Within r2SCAN, Pd3 Ti2 Zr1 in P4/mmm is found to have a size of the Ti NMR quadrupolar coupling CQ of 5.26 MHz and a highest Ti NQR frequency of 1.13 MHz.
Cu2 Mg1 Sr8 in C2/m was studied in r2SCAN, where its size of the Cu NMR quadrupolar coupling CQ equals 3.92 MHz and its highest Cu NQR frequency equals 2.16 MHz.
Within r2SCAN+rVV10, Be1 Rb2 Sn1 Te4 in Fddd is found to have a size of the Be NMR quadrupolar coupling CQ of 0.097 MHz, a highest Be NQR frequency of 0.053 MHz, a main component Vzz of the EFG tensor at Sn of -0.68 ×10²¹ V/m², a (Vxx − Vyy)/Vzz at the Sn site of 0.63, a main component Vzz of the EFG tensor at Te of 41.9 ×10²¹ V/m² and a (Vxx − Vyy)/Vzz at the Te site of 0.64.
Co2 N1 Zr4 in Fd3̄m was studied in r2SCAN, where its size of the N NMR quadrupolar coupling CQ equals 0.090 MHz and its highest N NQR frequency equals 0.068 MHz.
Sr2PdCu3Ge4 in P-4m2 was studied in r2SCAN, where its size of the Pd NMR quadrupolar coupling CQ equals 50.5 MHz and its highest Pd NQR frequency equals 15.2 MHz.
Within r2SCAN, Co4 Fe3 Mn1 in P4/mmm is found to have a size of the Co NMR quadrupolar coupling CQ of 7.51 MHz and a highest Co NQR frequency of 1.45 MHz.
Within r2SCAN+rVV10, Ba2 Np1 S6 Sr1 in P2₁/c is found to have a size of the Sr NMR quadrupolar coupling CQ of 9.26 MHz and a highest Sr NQR frequency of 1.49 MHz.
Within r2SCAN+rVV10, Ag1 Fe2 Ga1 Te4 in I4̄2m is found to have a size of the Ga NMR quadrupolar coupling CQ of 5.06 MHz, a highest Ga NQR frequency of 2.53 MHz, a main component Vzz of the EFG tensor at Te of 20.3 ×10²¹ V/m² and a (Vxx − Vyy)/Vzz at the Te site of 0.25.
Within r2SCAN+rVV10, Mn1 Te3 Th1 in Cmcm is found to have a size of the Th NMR quadrupolar coupling CQ of 1024 MHz and a highest Th NQR frequency of 284 MHz.
Within r2SCAN+rVV10, Br5 Li1 Rb1 Sc1 in C2/c is found to have a size of the Li NMR quadrupolar coupling CQ of 0.032 MHz, a highest Li NQR frequency of 0.017 MHz, a main component Vzz of the EFG tensor at Sc of 1.27 ×10²¹ V/m², a (Vxx − Vyy)/Vzz at the Sc site of 0.46, a size of the Sc NMR quadrupolar coupling CQ of 6.73 MHz and a highest Sc NQR frequency of 1.41 MHz.
Within r2SCAN+rVV10, As4 Ge1 Sr4 in P4₂/nmc is found to have a size of the Ge NMR quadrupolar coupling CQ of 0.844 MHz, a highest Ge NQR frequency of 0.141 MHz, a main component Vzz of the EFG tensor at As of 23.7 ×10²¹ V/m², a (Vxx − Vyy)/Vzz at the As site of 0.34, a size of the As NMR quadrupolar coupling CQ of 179 MHz and a highest As NQR frequency of 90.9 MHz.
Within r2SCAN, Ga1 I1 Mg1 O6 in P3̄1c is found to have a size of the Ga NMR quadrupolar coupling CQ of 10.9 MHz, a highest Ga NQR frequency of 5.44 MHz, a main component Vzz of the EFG tensor at I of 1.80 ×10²¹ V/m², a (Vxx − Vyy)/Vzz at the I site of 0.00, a size of the I NMR quadrupolar coupling CQ of 29.9 MHz and a highest I NQR frequency of 8.96 MHz.
Ba1 F4 Zn1 in I4/mcm was studied in r2SCAN, where its size of the Zn NMR quadrupolar coupling CQ equals 49.8 MHz, its highest Zn NQR frequency equals 14.9 MHz, its main component Vzz of the EFG tensor at F equals 6.61 ×10²¹ V/m² and its (Vxx − Vyy)/Vzz at the F site equals 0.27.
C1 Co2 La2 Si2 in C2/m was studied in r2SCAN, where its size of the Co NMR quadrupolar coupling CQ equals 35.3 MHz, its highest Co NQR frequency equals 7.09 MHz, its main component Vzz of the EFG tensor at Si equals 3.66 ×10²¹ V/m², its (Vxx − Vyy)/Vzz at the Si site equals 0.23, its main component Vzz of the EFG tensor at C equals -2.87 ×10²¹ V/m² and its (Vxx − Vyy)/Vzz at the C site equals 0.05.
Al1 Mn1 Zr1 in Imma was studied in r2SCAN, where its size of the Mn NMR quadrupolar coupling CQ equals 19.8 MHz, its highest Mn NQR frequency equals 5.44 MHz, its main component Vzz of the EFG tensor at Al equals -1.30 ×10²¹ V/m², its (Vxx − Vyy)/Vzz at the Al site equals 0.72, its size of the Al NMR quadrupolar coupling CQ equals 4.62 MHz and its highest Al NQR frequency equals 1.28 MHz.
C13H14CuN4O2S in P-1 was studied in r2SCAN+rVV10, where its size of the S NMR quadrupolar coupling CQ equals 33.3 MHz and its highest S NQR frequency equals 16.8 MHz.
Within r2SCAN, Gd2 Li1 O6 Rh1 in P2₁/c is found to have a size of the Gd NMR quadrupolar coupling CQ of 401 MHz, a highest Gd NQR frequency of 206 MHz, a main component Vzz of the EFG tensor at Rh of 12.2 ×10²¹ V/m² and a (Vxx − Vyy)/Vzz at the Rh site of 0.30.
Ba1 F8 Sr1 Zn2 in I4̄ was studied in r2SCAN, where its size of the Sr NMR quadrupolar coupling CQ equals 10.8 MHz and its highest Sr NQR frequency equals 1.80 MHz.
Within r2SCAN, B5 H2 In1 O10 in C2 is found to have a size of the H NMR quadrupolar coupling CQ of 0.085 MHz and a highest H NQR frequency of 0.072 MHz.
Within r2SCAN+U, Cl6 Li1 Pu1 Rb2 in Fm3̄m is found to have a size of the Li NMR quadrupolar coupling CQ of 0.014 MHz, a highest Li NQR frequency of 0.007 MHz, a main component Vzz of the EFG tensor at Cl of 3.63 ×10²¹ V/m², a (Vxx − Vyy)/Vzz at the Cl site of 0.05, a size of the Cl NMR quadrupolar coupling CQ of 7.16 MHz and a highest Cl NQR frequency of 3.58 MHz.
Within r2SCAN, Mo4MnSiB2 in I4/mcm is found to have a size of the Mn NMR quadrupolar coupling CQ of 7.36 MHz, a highest Mn NQR frequency of 1.99 MHz, a main component Vzz of the EFG tensor at Si of 1.77 ×10²¹ V/m², a (Vxx − Vyy)/Vzz at the Si site of 0.03, a main component Vzz of the EFG tensor at B of 0.47 ×10²¹ V/m² and a (Vxx − Vyy)/Vzz at the B site of 0.94.
Mg2Ir2Ge in P4/mbm was studied in r2SCAN, where its size of the Ge NMR quadrupolar coupling CQ equals 87.6 MHz and its highest Ge NQR frequency equals 14.6 MHz.
Within r2SCAN+rVV10, C₁₉H₁₅BiO₄S in P1̄ is found to have a size of the S NMR quadrupolar coupling CQ of 4.41 MHz and a highest S NQR frequency of 2.42 MHz.
Within r2SCAN, Pt1 Ru1 Sc1 Zn1 in Pmmm is found to have a size of the Ru NMR quadrupolar coupling CQ of 69.3 MHz, a highest Ru NQR frequency of 20.3 MHz, a main component Vzz of the EFG tensor at Zn of -1.86 ×10²¹ V/m², a (Vxx − Vyy)/Vzz at the Zn site of 0.89, a size of the Zn NMR quadrupolar coupling CQ of 5.50 MHz and a highest Zn NQR frequency of 1.48 MHz.
Ca1 Ge6 Ru4 in I4̄2m was studied in r2SCAN, where its size of the Ru NMR quadrupolar coupling CQ equals 75.1 MHz and its highest Ru NQR frequency equals 22.5 MHz.
Au3 Ba2 Bi4 Ca1 in P4̄m2 was studied in r2SCAN+rVV10, where its size of the Ca NMR quadrupolar coupling CQ equals 0.876 MHz and its highest Ca NQR frequency equals 0.188 MHz.
La16Mg3Ni4Al in R3m was studied in r2SCAN, where its size of the Al NMR quadrupolar coupling CQ equals 1.28 MHz and its highest Al NQR frequency equals 0.385 MHz.
Within r2SCAN, Co2 Ge1 Y5 in I4/mcm is found to have a size of the Ge NMR quadrupolar coupling CQ of 10.7 MHz and a highest Ge NQR frequency of 1.78 MHz.
Rb2NiPd2O6 in C2/m was studied in r2SCAN+U, where its size of the Ni NMR quadrupolar coupling CQ equals 3.60 MHz and its highest Ni NQR frequency equals 1.87 MHz.
Within r2SCAN, Cs1 O6 Sb1 Te1 in P312 is found to have a size of the O NMR quadrupolar coupling CQ of 6.82 MHz and a highest O NQR frequency of 1.85 MHz.
Within r2SCAN+rVV10, Tl3MnHf2Se6 in C2/m is found to have a size of the Hf NMR quadrupolar coupling CQ of 229 MHz and a highest Hf NQR frequency of 49.0 MHz.
Within r2SCAN, C2 La1 Mn2 in I4/mmm is found to have a size of the Mn NMR quadrupolar coupling CQ of 39.9 MHz, a highest Mn NQR frequency of 12.0 MHz, a main component Vzz of the EFG tensor at C of 0.74 ×10²¹ V/m² and a (Vxx − Vyy)/Vzz at the C site of 0.00.